{"formula": "MoIrGeSi", "sg": "P4mm", "xc": "r2SCAN+SOC", "formation energy per atom [eV per atom]": -0.1}